{"compound": "B4Fe4ScY", "space_group": "P4/mmm, tetragonal", "method": "r2SCAN + spin-orbit coupling", "MAE density [MJ/m³]": 1.57, "anisotropy energy E_ani [meV per magnetic atom]": 0.27}
{"compound": "AcBr6CsMn", "space_group": "P-31c, trigonal", "method": "r2SCAN + spin-orbit coupling", "MAE density [MJ/m³]": -0.0043, "anisotropy energy E_ani [meV per magnetic atom]": -0.010, "spin magnetisation [T]": 0.16}
{"compound": "CoIr3Ni2", "space_group": "C2/m, monoclinic", "method": "r2SCAN + spin-orbit coupling", "MAE density [MJ/m³]": 11.2, "anisotropy energy E_ani [meV per magnetic atom]": 1.8, "anisotropy field [T]": 38, "magnetic hardness parameter κ": 5.05, "theoretical (BH)_max [kJ/m³]": 110, "spin magnetisation [T]": 0.74}
{"compound": "CoFe2PdPt4", "space_group": "P4mm, tetragonal", "method": "r2SCAN + spin-orbit coupling", "MAE density [MJ/m³]": 5.72, "anisotropy field [T]": 14, "magnetic hardness parameter κ": 2.54, "theoretical (BH)_max [kJ/m³]": 222, "spin magnetisation [T]": 1.06}
{"compound": "K4Mn3F12", "space_group": "I41/amd", "method": "r2SCAN + spin-orbit coupling", "MAE density [MJ/m³]": -0.20, "anisotropy energy E_ani [meV per magnetic atom]": -0.12}
{"compound": "Co2La2Sn", "space_group": "Cmmm, orthorhombic", "method": "r2SCAN + spin-orbit coupling", "MAE density [MJ/m³]": 1.19, "anisotropy energy E_ani [meV per magnetic atom]": 0.44}
{"compound": "Cd2Mn2O7", "space_group": "P-1, triclinic", "method": "r2SCAN + spin-orbit coupling", "MAE density [MJ/m³]": 0.064, "anisotropy energy E_ani [meV per magnetic atom]": 0.027}
{"compound": "Cl5CsK2Mn", "space_group": "I4/mcm, tetragonal", "method": "r2SCAN + spin-orbit coupling", "MAE density [MJ/m³]": -0.0085, "anisotropy energy E_ani [meV per magnetic atom]": -0.014}
{"compound": "Cr5LiSe8", "space_group": "Cm, monoclinic", "method": "r2SCAN + spin-orbit coupling", "MAE density [MJ/m³]": 0.038, "anisotropy energy E_ani [meV per magnetic atom]": 0.015, "spin magnetisation [T]": 0.56}
{"compound": "F6RaRe", "space_group": "R-3m, rhombohedral", "method": "r2SCAN + spin-orbit coupling", "MAE density [MJ/m³]": -16.1, "anisotropy energy E_ani [meV per magnetic atom]": -13, "spin magnetisation [T]": 0.28}
{"compound": "Cr2Ru3V3", "space_group": "Immm, orthorhombic", "method": "r2SCAN + spin-orbit coupling", "MAE density [MJ/m³]": 0.33, "anisotropy energy E_ani [meV per magnetic atom]": 0.055}
{"compound": "NiPtRh2", "space_group": "I-4m2, tetragonal", "method": "r2SCAN + spin-orbit coupling", "MAE density [MJ/m³]": 3.23, "anisotropy energy E_ani [meV per magnetic atom]": 1.1, "anisotropy field [T]": 22, "magnetic hardness parameter κ": 5.47, "theoretical (BH)_max [kJ/m³]": 27, "spin magnetisation [T]": 0.37}